At the r2SCAN+U shifted to the HSE06 gap level, cubic Mn<sub>3</sub>B<sub>7</sub>O<sub>13</sub>Cl shows a refractive index at long wavelengths of 1.73, an electronic permittivity of 2.98, a refractive index at 589 nm of 1.74, a Abbe number of 66, an onset of direct absorption at 1 per μm of 5.87 eV and a calculated onset above band gap of 0.50 eV. Measurements on Mn3B7O13Cl (chambersite, Pca21) find a refractive index of 1.73 (at 589 nm, birefringent, single value).

At the DD-RSH-CAM level, nitrogen substituting for oxygen (NO) in BaGeSi<sub>3</sub>O<sub>9</sub> (P-6c2) (site 6k at 0.41 0.26 0.25) shows a transition level above valence band (0/-1) of 4.17 eV and a transition level below conduction band (0/-1) of 4.27 eV.